DFT results

HfZrZnAl [I-4m2]; r2SCAN; mean Bader effective charge QB of Hf: 0.80 e; mean Bader effective charge QB of Zr: 0.88 e; mean Bader effective charge QB of Zn: -0.95 e; mean Bader effective charge QB of Al: -0.73 e